Calculated properties

With r2SCAN meta-GGA, we obtain for K2BaNb2O7 (space group #139) a shortest Nb–O distance of 1.83 angstrom, a shortest K–O distance of 2.73 angstrom and a shortest Ba–O distance of 2.85 angstrom.
Calculations on C4H3CuI2N2 (space group #14) with r2SCAN+rVV10 yield a shortest C–H distance of 1.08 angstrom, a shortest C–N distance of 1.34 angstrom, a shortest Cu–N distance of 1.96 angstrom, a shortest C–I distance of 2.10 angstrom and a shortest Cu–I distance of 2.68 angstrom.
Calculations on RbNiThS3 (space group Cmcm) with r2SCAN+rVV10 yield a shortest Ni–S distance of 2.31 angstrom, a shortest Th–S distance of 2.76 angstrom and a shortest Rb–S distance of 3.35 angstrom.
With r2SCAN meta-GGA, we obtain for Y6Mg5Ge (space group Cmmm) a shortest Y–Ge distance of 3.12 angstrom and a shortest Y–Mg distance of 3.18 angstrom.
With r2SCAN meta-GGA, we obtain for Eu2Sn (space group P63/mmc) a shortest Eu–Sn distance of 3.22 angstrom and a shortest Eu–Eu distance of 3.60 angstrom.
Calculations on C26H36MnN2O14 (space group #2) with r2SCAN+rVV10 yield a shortest H–O distance of 0.97 angstrom, a shortest H–C distance of 1.08 angstrom, a shortest C–O distance of 1.26 angstrom, a shortest N–C distance of 1.34 angstrom, a shortest C–C distance of 1.38 angstrom and a shortest Mn–O distance of 2.14 angstrom.
Calculations on K2AgCl4 (space group #123) with r2SCAN+rVV10 yield a shortest Ag–Cl distance of 2.43 angstrom and a shortest K–Cl distance of 3.22 angstrom.
Calculations on RbYF4 (space group #63) with r2SCAN meta-GGA yield a shortest Y–F distance of 2.13 angstrom and a shortest Rb–F distance of 2.88 angstrom.
Calculations on γ-MnO(OH) with r2SCAN+U yield a shortest O–H distance of 1.01 angstrom and a shortest Mn–O distance of 1.89 angstrom.
Calculations on BaSr2Zn2 (space group #15) with r2SCAN meta-GGA yield a shortest Zn–Zn distance of 2.59 angstrom, a shortest Sr–Zn distance of 3.21 angstrom and a shortest Ba–Zn distance of 3.56 angstrom.
With r2SCAN meta-GGA, we obtain for Sc6Ir5Cu (space group #65) a shortest Sc–Ir distance of 2.77 angstrom and a shortest Sc–Cu distance of 2.78 angstrom.
With r2SCAN meta-GGA, we obtain for AgMgIrCl6 (space group #163) a shortest Ir–Cl distance of 2.36 angstrom, a shortest Mg–Cl distance of 2.50 angstrom and a shortest Ag–Cl distance of 2.75 angstrom.
Calculations on Mg2CuSi2 (space group #12) with r2SCAN meta-GGA yield a shortest Si–Si distance of 2.34 angstrom, a shortest Cu–Si distance of 2.35 angstrom and a shortest Mg–Si distance of 2.77 angstrom.
Calculations on NiPdGe2 (space group #11) with r2SCAN meta-GGA yield a shortest Ni–Ge distance of 2.33 angstrom and a shortest Pd–Ge distance of 2.50 angstrom.
With r2SCAN meta-GGA, we obtain for LaCu3Al5 (space group Cmcm) a shortest Cu–Al distance of 2.39 angstrom and a shortest La–Cu distance of 3.32 angstrom.
With r2SCAN meta-GGA, we obtain for Mg8Zn (space group #139) a shortest Mg–Mg distance of 3.02 angstrom and a shortest Mg–Zn distance of 3.06 angstrom.